First-principles data

With r2SCAN meta-GGA, we obtain for caesium metavanadate (Pbcm) a ΔE_hull of 0.0 meV per atom, an atomization energy per atom of 5.33 eV/atom and a crystallographic density Dx of 3.96 g/cc.
Calculations on RaPb2P2 (radium lead phosphide) (R-3m) with r²SCAN+rVV10 yield a ΔE_hull of 0.0 meV per atom, an atomization energy per atom of 3.55 eV/atom, a crystallographic density Dx of 7.55 g/cc and a formation energy with SOC of -0.514 eV/atom.
Calculations on Tl3TmBi2Te6 (C2/m) with r²SCAN+rVV10 (remark: 4f levels left out) yield a ΔE_hull of 5 meV per atom, a crystallographic density Dx of 7.92 g/cc and a formation energy with SOC of -0.565 eV/atom.
Calculations on SrTaON2 (C2/m) with r2SCAN meta-GGA yield a ΔE_hull of 95 meV per atom, an atomization energy per atom of 6.26 eV/atom, a crystallographic density Dx of 6.52 g/cc and a formation energy with SOC of -1.818 eV/atom.
Calculations on Mo4O4(PO4)5 (Cc) with r²SCAN+U yield a ΔE_hull of 5 meV per atom and a crystallographic density Dx of 3.21 g/cc.
With r²SCAN+rVV10, we obtain for Pu2I3F (C2/m) a ΔE_hull of 68 meV per atom, an atomization energy per atom of 4.03 eV/atom, a crystallographic density Dx of 7.00 g/cc and a formation energy with SOC of -1.829 eV/atom.
With r2SCAN meta-GGA, we obtain for intermetallic AmPd2 (Fd-3m) (remark: One compound that might be among its lowest competing phases, Am10Pd21 (structure by analogy, space group C2/m, with 62 atoms in its primitive cell), went uncalculated, so the energy above the hull may be too low) a ΔE_hull of 0.0 meV per atom.
Calculations on K3AgF4 (potassium silver fluoride) (I4/mmm) with r2SCAN meta-GGA yield a ΔE_hull of 23 meV per atom, an atomization energy per atom of 3.59 eV/atom and a crystallographic density Dx of 3.54 g/cc.
With r2SCAN meta-GGA, we obtain for Y2Si(PO4)2(P2O7) (P21212) a ΔE_hull of 11 meV per atom, an atomization energy per atom of 6.07 eV/atom and a crystallographic density Dx of 3.02 g/cc.
With r²SCAN+rVV10, we obtain for C4H6N2O4S (P-1) a ΔE_hull of 214 meV per atom, an atomization energy per atom of 4.58 eV/atom and a crystallographic density Dx of 1.91 g/cc.
With r2SCAN meta-GGA, we obtain for BaBe2(BO3)2 (Fddd) a ΔE_hull of 0.0 meV per atom, an atomization energy per atom of 6.50 eV/atom and a crystallographic density Dx of 3.78 g/cc.
Calculations on CsSb2F7 (C2/c) with r2SCAN meta-GGA yield a ΔE_hull of 0.0 meV per atom, an atomization energy per atom of 3.85 eV/atom, a crystallographic density Dx of 4.62 g/cc and a formation energy with SOC of -2.651 eV/atom.